{"compound": "Mg5La", "space_group": "No. 123", "method": "r²SCAN", "conventional cell volume [Å³]": 151.1, "number of formula units Z": 1}
{"compound": "PbSiO3", "space_group": "R-3", "method": "r²SCAN+rVV10", "cell volume (hexagonal axes, Z = 6) [Å³]": 423.0}
{"compound": "In5AlN6", "space_group": "Pmm2", "method": "GFN1-xTB (tight binding)", "conventional cell volume (12 atoms) [Å³]": 197.3}
{"compound": "SnGeC8", "space_group": "No. 160", "method": "PBE", "volume of the conventional unit cell (hexagonal axes) [Å³]": 265.9, "number of formula units Z": 3}
{"compound": "Ta10CoCu", "space_group": "No. 12", "method": "MACE-MPA-0 (machine-learned potential)", "conventional cell volume [Å³]": 408.8, "number of formula units Z": 2}
{"compound": "Ta", "space_group": "No. 229", "method": "ADP (force field)", "cell volume (2 atoms) [Å³]": 36.07}
{"compound": "Fr2Rb2CdSb2", "space_group": "No. 166", "method": "r²SCAN+rVV10", "cell volume (hexagonal axes, 21 atoms) [Å³]": 1110}
{"compound": "B3Al5As3Sb5", "space_group": "No. 160", "method": "r²SCAN0+SOC", "unit-cell volume (hexagonal axes) [Å³]": 1082, "number of atoms in the cell": 48}
{"compound": "Al2PAs", "space_group": "No. 156", "method": "PBE", "conventional cell volume [Å³]": 88.62, "number of formula units Z": 1}
{"compound": "AgBiTe2", "space_group": "No. 166", "method": "r²SCAN+rVV10", "unit-cell volume (hexagonal axes, Z = 3) [Å³]": 349.6, "volume per atom [Å³]": 29.13}
{"compound": "Hf2Sn", "space_group": "I4/mmm", "method": "r²SCAN", "unit-cell volume (6 atoms) [Å³]": 129.5, "volume per atom [Å³]": 21.59}
{"compound": "NiAs-type ScTe", "method": "PBEsol", "unit cell volume (Z = 2) [Å³]": 98.13}